{"formula": "ilmenite NiTiO3", "sg": "R-3", "xc": "PBEsol+U, on the crystal relaxed again in that", "highest zone-centre mode frequency (LO/TO splitting included) [cm-1]": 760}
{"formula": "hcp elemental magnesium", "sg": "P6_3/mmc", "xc": "revPBE+D3", "remark": "the same as without the splitting, since it has no polar mode", "highest zone-centre mode frequency (LO/TO splitting included) [cm-1]": 290}
{"formula": "bismuthinite (bismuth sulphide)", "sg": "Pnma", "xc": "PBEsol, harmonic, on the crystal relaxed again in that", "highest zone-centre mode frequency (LO/TO splitting included) [cm-1]": 289}
{"formula": "cubic BaF2", "sg": "Fm-3m", "xc": "hybrid DFT (HSE06)", "highest zone-centre mode frequency (LO/TO splitting included) [cm-1]": 336, "LO phonon frequency at Γ [cm-1]": 336, "expt.": "zone-centre LO phonon 326 cm⁻¹ (fluorite, 298 K)"}